When MoAl₂O₆ (P2₁/c) is calculated with r²SCAN, the density is 4.17 g/cm³, the energy above competing phases is 32 meV/atom and the cohesive energy is 6.06 eV/atom. When α-LaB₃O₆ is calculated with r²SCAN, the density is 4.20 g/cm³, the energy above competing phases is 7 meV/atom and the cohesive energy is 6.93 eV/atom. In experiments on it, the density is 4.18 g/cm³ (monoclinic, single crystal). We ran r²SCAN on ZrSrP₂ (R3̄m) and found that its density is 4.32 g/cm³, its energy above competing phases is -28 meV/atom, its cohesive energy is 5.00 eV/atom and its states at Fermi level is 0.10 per eV per atom. When amorphous As49Ge19S32 is calculated with r2SCAN+rVV10 (remark: a learned potential made the glass), the density is 3.94 g/cm³. We ran HSE06 on Ni₆GeSe₂ (P6̄2m) and found that its density is 7.94 g/cm³. When GeAs₂Te₄ (R3̄m) is calculated with r2SCAN+rVV10, the density is 6.32 g/cm³, the energy above competing phases is 22 meV/atom and the cohesive energy is 2.89 eV/atom. In the lab, it shows a density of 6.26 g/cm³ (trigonal, X-ray density). When Sn₃InNi₄Y₂ (P4̄m2) is calculated with r²SCAN, the density is 7.69 g/cm³. We ran r2SCAN+rVV10 on DyCsSb₂Te₅ (Pnma) and found that its density is 5.83 g/cm³ and its energy above competing phases is 28 meV/atom. We ran r2SCAN+rVV10 on amorphous Y₂O₃/B₂O₃-doped SiO₂ (10.2 mol% Y₂O₃ and 2.8 mol% B₂O₃) (remark: a learned potential made the glass) and found that its density is 2.81 g/cm³. When AgSr₃HBrF₃ (Pmmn) is calculated with r²SCAN, the density is 4.67 g/cm³, the energy above competing phases is 53 meV/atom and the states at Fermi level is 0.05 per eV per atom. When Fe8Co2Si (C2/m) is calculated with r²SCAN, the density is 7.80 g/cm³, the energy above competing phases is 53 meV/atom, the cohesive energy is 4.80 eV/atom and the states at Fermi level is 0.46 per eV per atom. When Sn₃Au₈ (R3̄c) is calculated with r²SCAN, the density is 14.85 g/cm³, the energy above competing phases is 92 meV/atom, the cohesive energy is 3.32 eV/atom and the states at Fermi level is 0.33 per eV per atom.